According to PBEsol+DMFT at 600 K with a fixed double counting, paramagnetic, L12 PdNi3 (double counting: fixed, kelvin: 600) has a charge gap of the paramagnetic DMFT solution of 0.0 eV, a DMFT mass enhancement of 2.2, a Sommerfeld coefficient γ per formula unit from DMFT of 82.6 mJ/(mol K²), a maximum single-axis long-lived local moment of the paramagnetic phase from DMFT of 0.4 Bohr magnetons and a largest single-axis instantaneous local moment from dynamical mean-field theory of 1.05 Bohr magnetons.
At the PBEsol+DMFT at 600 K with U = 8 eV and a fixed double counting, paramagnetic level, cubic cobalt vanadium oxide CoV2O4 (space group Fd-3m, No. 227) (u: 8.0, double counting: fixed, kelvin: 600) shows a charge gap of the paramagnetic DMFT solution of 0.3 eV, a maximum single-axis long-lived local moment of the paramagnetic phase from DMFT of 2.8 Bohr magnetons and a largest single-axis instantaneous local moment from dynamical mean-field theory of 2.80 Bohr magnetons.
According to PBEsol+DMFT at 600 K, paramagnetic, Ni(OH)3 (space group R3) (double counting: following, kelvin: 600) has a charge gap of the paramagnetic DMFT solution of 1.6 eV, a maximum single-axis long-lived local moment of the paramagnetic phase from DMFT of 1.8 Bohr magnetons and a largest single-axis instantaneous local moment from dynamical mean-field theory of 1.84 Bohr magnetons.
At the PBEsol+DMFT at 600 K with a fixed double counting, paramagnetic level, monoclinic chromium iron germanide CrFeGe2 (space group P2_1, No. 4) (double counting: fixed, kelvin: 600) shows a charge gap of the paramagnetic DMFT solution of 0.0 eV, a DMFT mass enhancement of 2.5, a Sommerfeld coefficient γ per formula unit from DMFT of 29.7 mJ/(mol K²), a long-time local moment from DMFT of 1.4 Bohr magnetons and an instantaneous on-site magnetic moment m_inst (DMFT) of 2.44 Bohr magnetons.
In experiments on VO2 (monoclinic M1, P21/c), the band gap is 0.7 eV (approximate, insulating phase below 68 C). At the PBEsol+DMFT at 600 K, paramagnetic level, orthorhombic vanadium oxide VO2 (space group Imma, No. 74) (double counting: following, kelvin: 600) shows a charge gap of the paramagnetic DMFT solution of 0.0 eV, a DMFT mass enhancement of 4.8, a Sommerfeld coefficient γ per formula unit from DMFT of 81.7 mJ/(mol K²), a maximum single-axis long-lived local moment of the paramagnetic phase from DMFT of 0.9 Bohr magnetons and a largest single-axis instantaneous local moment from dynamical mean-field theory of 1.56 Bohr magnetons.
According to PBEsol+DMFT at 600 K with a fixed double counting, paramagnetic, tetragonal Co-Ni-Zn compound Co2Ni2Zn (space group I4/mmm, No. 139) (double counting: fixed, kelvin: 600) has a charge gap of the paramagnetic DMFT solution of 0.0 eV, a DMFT mass enhancement of 2.5, a Sommerfeld coefficient γ per formula unit from DMFT of 77.7 mJ/(mol K²), a maximum single-axis long-lived local moment of the paramagnetic phase from DMFT of 1.0 Bohr magnetons and a largest single-axis instantaneous local moment from dynamical mean-field theory of 1.68 Bohr magnetons.
At the PBEsol+DMFT at 600 K, paramagnetic level, orthorhombic lithium ruthenium oxide LiRuO2 (space group Pnnm, No. 58) (double counting: following, kelvin: 600) shows a charge gap of the paramagnetic DMFT solution of 0.0 eV, a DMFT mass enhancement of 1.4, a Sommerfeld coefficient γ per formula unit from DMFT of 8.2 mJ/(mol K²), a maximum single-axis long-lived local moment of the paramagnetic phase from DMFT of 0.3 Bohr magnetons and a largest single-axis instantaneous local moment from dynamical mean-field theory of 1.38 Bohr magnetons.
At the PBEsol+DMFT at 600 K with a fixed double counting, paramagnetic level, gamma′-Fe4N (space group Pm-3m, No. 221) (double counting: fixed, kelvin: 600) shows a charge gap of the paramagnetic DMFT solution of 0.0 eV, a maximum single-axis long-lived local moment of the paramagnetic phase from DMFT of 2.7 Bohr magnetons and a largest single-axis instantaneous local moment from dynamical mean-field theory of 2.90 Bohr magnetons.
According to PBEsol+DMFT at 600 K with U = 6.5 eV, paramagnetic, Ca2MnO3 (space group P-3m1) (u: 6.5, double counting: following, kelvin: 600) has a charge gap of the paramagnetic DMFT solution of 4.7 eV, a maximum single-axis long-lived local moment of the paramagnetic phase from DMFT of 4.9 Bohr magnetons and a largest single-axis instantaneous local moment from dynamical mean-field theory of 4.88 Bohr magnetons.
At the PBEsol+DMFT at 600 K with a fixed double counting, paramagnetic level, monoclinic CoMnNdSiC (space group C2/m, No. 12) (double counting: fixed, kelvin: 600) (remark: 4f levels left out; 4f moments left out) shows a charge gap of the paramagnetic DMFT solution of 0.0 eV, a long-time local moment from DMFT of 1.8 Bohr magnetons and an instantaneous on-site magnetic moment m_inst (DMFT) of 2.57 Bohr magnetons.
At the PBEsol+DMFT at 600 K, paramagnetic level, monoclinic calcium mercury iron oxide Ca2Hg2FeO5 (space group C2/m, No. 12) (double counting: following, kelvin: 600) shows a charge gap of the paramagnetic DMFT solution of 1.2 eV, a maximum single-axis long-lived local moment of the paramagnetic phase from DMFT of 4.7 Bohr magnetons and a largest single-axis instantaneous local moment from dynamical mean-field theory of 4.73 Bohr magnetons.
According to PBEsol+DMFT at 600 K, paramagnetic, double perovskite MoTiSr2O6 (space group Fm-3m, No. 225) (double counting: following, kelvin: 600) has a charge gap of the paramagnetic DMFT solution of 0.0 eV, a DMFT mass enhancement of 2.9, a Sommerfeld coefficient γ per formula unit from DMFT of 35.8 mJ/(mol K²), a maximum single-axis long-lived local moment of the paramagnetic phase from DMFT of 1.4 Bohr magnetons and a largest single-axis instantaneous local moment from dynamical mean-field theory of 2.03 Bohr magnetons.
At the PBEsol+DMFT at 600 K with a fixed double counting, paramagnetic level, orthorhombic Y-Fe-Ni compound YFeNi4 (space group Cmmm, No. 65) (double counting: fixed, kelvin: 600) shows a charge gap of the paramagnetic DMFT solution of 0.0 eV, a maximum single-axis long-lived local moment of the paramagnetic phase from DMFT of 2.1 Bohr magnetons and a largest single-axis instantaneous local moment from dynamical mean-field theory of 2.49 Bohr magnetons.
According to PBEsol+DMFT at 600 K with J = 0.35 eV, paramagnetic, tetragonal cesium palladium fluoride CsPdF4 (space group P4/mbm, No. 127) (j: 0.35, double counting: following, kelvin: 600) has a charge gap of the paramagnetic DMFT solution of 0.0 eV, a DMFT mass enhancement of 5.4, a Sommerfeld coefficient γ per formula unit from DMFT of 17.1 mJ/(mol K²), a maximum single-axis long-lived local moment of the paramagnetic phase from DMFT of 0.7 Bohr magnetons and a largest single-axis instantaneous local moment from dynamical mean-field theory of 1.12 Bohr magnetons.
According to PBEsol+DMFT at 600 K, paramagnetic, orthorhombic calcium yttrium cobalt oxide CaYCo2O6 (space group Imm2, No. 44) (double counting: following, kelvin: 600) has a charge gap of the paramagnetic DMFT solution of 0.0 eV, a DMFT mass enhancement of 2.2, a Sommerfeld coefficient γ per formula unit from DMFT of 69.4 mJ/(mol K²), a maximum single-axis long-lived local moment of the paramagnetic phase from DMFT of 0.8 Bohr magnetons and a largest single-axis instantaneous local moment from dynamical mean-field theory of 1.50 Bohr magnetons.
According to PBEsol+DMFT at 600 K, paramagnetic, rhombohedral lithium yttrium rhodium oxide Li2YRh3O8 (space group R-3m, No. 166) (double counting: following, kelvin: 600) has a charge gap of the paramagnetic DMFT solution of 0.0 eV, a DMFT mass enhancement of 1.4, a Sommerfeld coefficient γ per formula unit from DMFT of 22.9 mJ/(mol K²), a maximum single-axis long-lived local moment of the paramagnetic phase from DMFT of 0.3 Bohr magnetons and a largest single-axis instantaneous local moment from dynamical mean-field theory of 1.27 Bohr magnetons.